First-principles data

PBEsol+DMFT run on InCuNi (F-43m, no. 216), on the lattice of NiAuIn finished: electronic heat capacity coefficient = 4.875 mJ/(mol K²)